First-principles data

According to r2SCAN, Nb9Bi [P4/mmm, No. 123] has a volumetric mass density of 9.26 g/cm3, an E_hull (compound itself excluded from the hull) of 75 meV atom⁻¹, an energy of cohesion of 5.96 eV/atom and a density of states at the Fermi level of 0.93 per eV per atom.
According to r2SCAN, Pt2Al3 [P-3m1, No. 164] has a plasma frequency of 5.5 eV, an rms Fermi velocity of 1.06 ×10⁶ m/s, a N_↑(E_F) + N_↓(E_F) of 0.17 per eV per atom, a dimensionless electron–phonon coupling (EPC) strength λ of 0.17, a transport e-ph coupling strength (λ_tr) of 0.17 and a λ_tr-weighted median phonon energy of 19 meV.
At the r2SCAN level, TiPtGa [Cm] shows a mean atomic volume of 17.0 Å³ per atom.
At the r2SCAN+rVV10 level, NaSn2Cl5 [Pnnm, No. 58] shows a phonon cut-off frequency ν_max of 282 cm-1, a highest longitudinal-optic mode frequency at the Brillouin zone centre of 282 cm-1, a mean phonon frequency of 131 cm-1, a Debye temperature Θ_D based on the mean phonon frequency ⟨ω⟩ of 250 K, a largest frequency gap in the phonon band structure of 0 cm-1 and a ZPVE of 24.3 meV atom⁻¹.
According to PET-OMat-S (machine-learned potential), SrNbP2O8 [C2/m] (remark: without LO-TO splitting) has an ω_max(Γ) of 1152 cm-1.
At the r2SCAN and r2SCAN+rVV10 level, Al2SbAs [I-42d, No. 122] shows a high-frequency dielectric constant ε_∞ of 9.37, a vibrational part of the static dielectric constant of 1.68, a refractive index (RI) of 3.06, an optical anisotropy Δn of 0.000, a reflectance in the transparent region below the gap of 0.257 and an α_el of 18.1 Å³ per formula unit.
At the r2SCAN+rVV10 level, TiN(100) on NdN(100) (remark: this method failed a lab check: work of separation) shows a separation work of 1.09 J m⁻².
At the r2SCAN shifted to the HSE06 gap level, Mn(BH4)2 (manganese borohydride) [I4_1/acd, No. 142] shows a refractive index extrapolated to infinite wavelength of 1.72, a high-frequency dielectric constant ε_∞ of 2.95, a n at 589 nm of 1.74, an optical birefringence (λ → ∞) of 0.023, a 589 nm birefringence of 0.024 and a reciprocal dispersive power of 40.
At the HSE06 level, Co2Ta2O7 [C2/m, No. 12] shows a high-frequency dielectric constant ε_∞ of 3.79, a refractive index (RI) of 1.95, an optical anisotropy Δn of 0.058, a reflectance in the transparent region below the gap of 0.103 and an α_el of 17.0 Å³ per formula unit.
According to HSE06 + SOC, electrons in epsilon-HfH2 [I4/mmm] has a Seebeck coefficient at 900 K and a carrier concentration of 1e+18 cm⁻³ of -17 μV/K, a Seebeck coefficient at 900 K and a carrier concentration of 1e+19 cm⁻³ of -17 μV/K, a Seebeck coefficient at 900 K and a carrier concentration of 1e+20 cm⁻³ of -17 μV/K and a Seebeck coefficient at 900 K and a carrier concentration of 1e+21 cm⁻³ of -21 μV/K.
According to HSE06 + SOC, electron transport in InSeF [C2/m, No. 12] has a Seebeck coefficient at 300 K and a carrier concentration of 1e+18 cm⁻³ of -317 μV/K, a Seebeck coefficient at 300 K and a carrier concentration of 1e+19 cm⁻³ of -139 μV/K and a Seebeck coefficient at 300 K and a carrier concentration of 1e+20 cm⁻³ of -37 μV/K.
According to r2SCAN, Ta2MnRh [P4/mmm, No. 123] has a DOS at the Fermi level (SOC included) of 0.62 per eV per atom and a binding energy per atom relative to free atoms (SOC included) of 6.11 eV/atom.
According to r2SCAN, Cs2ScU3O12 [R-3m, No. 166] has an energy width ΔE of the hyperbolic window of 0.09 eV and an average interband dielectric loss factor ε″ over the 800–2500 nm band of 0.67.
According to r2SCAN, Sc4FeRh [C2/c, No. 15] has a 3d-projected electron count per Sc site in the occupied bands of 1.8, a DOS-weighted average of E − E_F over occupied Sc 3d states of -1.66 eV, a 3d-projected electron count per Fe site in the occupied bands of 6.9, a DOS-weighted average of E − E_F over occupied Fe 3d states of -2.12 eV, a 4d-projected electron count per Rh site in the occupied bands of 8.5 and a DOS-weighted average of E − E_F over occupied Rh 4d states of -2.80 eV.
At the r2SCAN+U level, beta-calcium chromite (T/K = 300) shows a median phonon group velocity (heat-carrying modes, minimum-κ direction) of 3.2 km s⁻¹ and a median lifetime of phonons carrying heat along the worst-conducting direction of 11 ps.
According to HSE06, CsKPdC2 [P3m1] (on the lattice of RbKPdC2) has a calculated smallest valence-to-conduction band gap at the same k-point of 2.657 eV.
According to WC, YCoFeGe2 [I-4m2, No. 119] (remark: doubtful: it includes the strain energy of another functional's geometry) has a formation enthalpy of -0.60 eV/atom.
At the r2SCAN level, Ca2Cu3O5 [Cmmm] (at 300 K) shows an upper cut-off frequency enclosing 50% of the integrated spectral thermal conductivity κ(ω) of 114 cm-1 and an upper cut-off frequency enclosing 90% of the integrated spectral thermal conductivity κ(ω) of 251 cm-1.
At the r2SCAN level, CuF2 (copper(II) fluoride) [Pbca, No. 61] shows a formation enthalpy of -1.82 eV/atom. When CuF2 (P21/c) is measured, the formation enthalpy is -126.9 kcal/mol (298 K).
At the PBEsol+DMFT level, Mo3AlGa2Sb3 [Fmm2] (-2.4% biaxial strain in the (100) plane) shows a calculated electronic band gap of 0.00 eV.
At the r2SCAN level, La2Ag2As3 [C2/m] shows an effective hole mass parallel to b of 0.16 mₑ, a hole band mass in a direction inclined at 9° to [001] of 0.62 mₑ and a hole effective mass m_h* at 9° from the (100) normal of 1.2 mₑ.
According to HSE06+D3, IrTeF [P3m1, No. 156] has a calculated electronic band gap of 1.54 eV.
According to r2SCAN, SrPt3Sb2 [C2/m] has a Sr 4d partial density of states at the Fermi level per eV per Sr atom of 0.31, a Pt 5d partial density of states at the Fermi level per eV per Pt atom of 0.38, a Sb 5s partial density of states at the Fermi level per eV per Sb atom of 0.047 and a Sb 5p partial density of states at the Fermi level per eV per Sb atom of 0.44.
According to r2SCAN, Mg2Pd5Pt4 [P-1] has a compression modulus of 178 GPa.
At the PBEsol level, CsRbI2O6 [Pm] (on the lattice of CsKI2O6) shows an onset energy of strong light absorption (abs. coeff. 10/μm) of 3.173 eV, a reflectivity at 589 nm of 15.60 %, a n at 589 nm of 2.306, an extinction coefficient k at 589 nm of 0.000, a n at 193 nm of 1.882 and an extinction coefficient k at 193 nm of 0.690.
According to rev-vdW-DF2, ZrW2B2 [I4/mmm, No. 139] has an average DOS within approximately ±0.2 eV of the Fermi level of 0.305 states/eV per atom.
According to r2SCAN + SOC, BaMgGeS4 [Fdd2, No. 43] has a valence-band spin splitting of 0.00 meV and a magnitude of the conduction-band spin splitting of 0.00 meV.
According to r2SCAN, SrAg2GeSi [I4mm, No. 107] has a G-modulus of 41.5 GPa, a tensile modulus of 105 GPa, a Poisson's coefficient ν of 0.26, a volumetric mass density of 6.44 g/cm3, a modulus of hydrostatic compression of 73.0 GPa and a universal anisotropy factor A_U of 0.20.
According to LDA, NbIr [Pmma] has an average DOS within approximately ±0.4 eV of the Fermi level of 0.866 states/eV per atom.
According to PBEsol, Pb_Cu in delafossite copper aluminum oxide [R-3m, No. 166] (x_Pb = 11.1%) (remark: doubtful: the cells may be in different spin or electronic states, so their differences needn't come from the stated change) has a total magnetization of the cell of 0.119 μ_B and a maximum local spin moment of 0.010 μ_B.
At the r2SCAN level, Ba2NpHfO6 [C2/m, No. 12] shows a mean atomic volume of 15.8 Å³ per atom.
According to HSE06, o'-phosphorus pentoxide has a calculated lowest direct bandgap of 7.44 eV and a calculated band-gap energy (incl. SOC) of 7.44 eV. Experiment gives P2O5 (amorphous) an optical gap of 8.6 eV (UV absorption edge).